Calculated properties

Compound	Functional	Cell volume V (12 atoms) [Å³]	Volume per atom [Å³]
half-Heusler TiIrAs	MACE-MPA-0 (machine-learned potential)	212.2	17.68